Simulation summary

strontium copper fluoride (SrCuF4) (space group I4/mcm) by DFT (r2SCAN) → density ρ 4.45 g/cm3, E_compound − E_competing phases -11 meV/atom, cohesive energy per atom 4.59 eV/atom